Cd1 In4 S1 Sb4 (space group R3m) / r2SCAN with spin-orbit coupling / inversion energy by r2SCAN (negative if inverted) -0.18 eV